| Compound | Symmetry | Theory | Conventional cell volume [Å³] | Number of formula units Z |
|---|---|---|---|---|
| AgNbSeS2 | Cmc2_1, no. 36 | PBEsol | 368.8 | 4 |